First-principles data

Q: What does PBEsol+DMFT give for orthorhombic PrMn₂SiGe (Cmcm, no. 63)?
A: The largest lasting moment of a d shell in the paramagnet is 2.020 μB and the largest instantaneous moment of a d shell is 2.674 μB.